Formula	Symmetry	Theory	Result
Bi$_{4}$PtRh$_{3}$Sr$_{2}$	P-4m2, No. 115	r²SCAN+rVV10	distance to the convex hull 60 meV/atom; atomisation energy per atom 4.26 eV/atom; total density of states (TDOS) at E$_{F}$ 0.57 per eV per atom; band-structure Sommerfeld coefficient γ$_{band}$ 13.5 mJ/(mol K²); density ρ 10.42 g/cm^3; E$_{form}$ (SOC) -0.428 eV/atom
Sn$_{2}$Pd$_{2}$Sr	P4/nmm, No. 129	r2SCAN	distance to the convex hull 0.0 meV/atom; atomisation energy per atom 4.05 eV/atom; total density of states (TDOS) at E$_{F}$ 0.46 per eV per atom; band-structure Sommerfeld coefficient γ$_{band}$ 5.45 mJ/(mol K²); density ρ 7.68 g/cm^3; E$_{form}$ (SOC) -0.742 eV/atom
In$_{2}$TiMg	P4/mmm, No. 123	r2SCAN	distance to the convex hull 67 meV/atom; atomisation energy per atom 2.95 eV/atom; total density of states (TDOS) at E$_{F}$ 0.52 per eV per atom; band-structure Sommerfeld coefficient γ$_{band}$ 4.88 mJ/(mol K²); density ρ 6.04 g/cm^3
Nb$_{7}$Te$_{12}$	C2/m, No. 12	r²SCAN+rVV10	distance to the convex hull 15 meV/atom; atomisation energy per atom 4.61 eV/atom; total density of states (TDOS) at E$_{F}$ 0.53 per eV per atom; band-structure Sommerfeld coefficient γ$_{band}$ 23.6 mJ/(mol K²); density ρ 7.24 g/cm^3; E$_{form}$ (SOC) -0.531 eV/atom
GaV$_{3}$C	Cmcm, No. 63	r2SCAN	distance to the convex hull 15 meV/atom; atomisation energy per atom 5.38 eV/atom; total density of states (TDOS) at E$_{F}$ 0.54 per eV per atom; band-structure Sommerfeld coefficient γ$_{band}$ 6.40 mJ/(mol K²); density ρ 6.49 g/cm^3
AlPd$_{2}$MgSr$_{2}$	Ibam, No. 72	r2SCAN	distance to the convex hull 21 meV/atom; atomisation energy per atom 3.44 eV/atom; total density of states (TDOS) at E$_{F}$ 0.53 per eV per atom; band-structure Sommerfeld coefficient γ$_{band}$ 7.44 mJ/(mol K²); density ρ 4.86 g/cm^3
Zn$_{3}$PtLa	Cmcm, No. 63	r2SCAN	distance to the convex hull 24 meV/atom; atomisation energy per atom 3.45 eV/atom; total density of states (TDOS) at E$_{F}$ 0.33 per eV per atom; band-structure Sommerfeld coefficient γ$_{band}$ 3.85 mJ/(mol K²); density ρ 9.06 g/cm^3; E$_{form}$ (SOC) -0.634 eV/atom
Sc6GeSi2S3	C2/m	r2SCAN	distance to the convex hull 74 meV/atom; atomisation energy per atom 5.31 eV/atom; total density of states (TDOS) at E$_{F}$ 0.23 per eV per atom; band-structure Sommerfeld coefficient γ$_{band}$ 6.6 mJ/(mol K²); density ρ 3.55 g/cm^3